Simulation summary

Crystal, Space group, System, Theory, Result
orthorhombic TlCdMoF7, "Cmcm, no. 63", -, r2SCAN+U, paramagnetic Curie temperature θp 0.14 K
trigonal Sc2MgHf2, "P-3m1, no. 164", -, DFT (r2SCAN), bandwidth of hyperbolic dispersion 0.00 eV; mean imaginary part of the interband dielectric function from 800 to 2500 nm 44
tetragonal Y4As3Se, "I4/mmm, no. 139", -, DFT (r2SCAN), unscreened Drude plasma energy 3.78 eV; lowest principal unscreened plasma frequency 3.62 eV; lowest-energy plasmon 1.19 eV; photon-energy span of the clear window above the plasmon 0.31 eV; αs (opaque sample) 63 %; visible light transmittance of a 10 nm film 51 %
hexagonal NaBeAs, "P6_3/mmc, no. 194", hole-type charge carriers, HSE06 with spin–orbit coupling, peak τ-scaled power factor σS²/τ at 300 K 8.9 ×10¹⁰ W/(m K² s); peak τ-scaled power factor σS²/τ at 600 K 32 ×10¹⁰ W/(m K² s); peak τ-scaled power factor σS²/τ at 900 K 69 ×10¹⁰ W/(m K² s)
tetragonal Na3AuO2, "P4_2/mnm, no. 136", "(100) slab, 14.5 Å slab", hybrid DFT (HSE06), CBM depth below vacuum 1.8 eV
hexagonal RhTe, "P6_3/mmc, no. 194", -, PBEsol with spin–orbit coupling, energy below which phonons contribute half of the electrical resistivity at 77 K 9.6 meV
cubic Pd13Te3(100)/tetragonal Sr2Nb5O9(001) junction, -, -, r2SCAN+rVV10, work per unit area to separate the interface into two free surfaces 1.56 J/m2; shortest nearest-neighbour distance across the interface 2.17 Å; contact potential difference Φ(Pd13Te3) − Φ(Sr2Nb5O9) 2.98 eV
pyrite-type MgO2, -, n-type carriers, HSE06 with spin–orbit coupling, Seebeck coefficient at 300 K and a carrier concentration of 1e+18 cm⁻³ -809 μV K⁻¹; Seebeck coefficient at 300 K and a carrier concentration of 1e+19 cm⁻³ -611 μV K⁻¹; Seebeck coefficient at 300 K and a carrier concentration of 1e+20 cm⁻³ -413 μV K⁻¹; Seebeck coefficient at 300 K and a carrier concentration of 1e+21 cm⁻³ -219 μV K⁻¹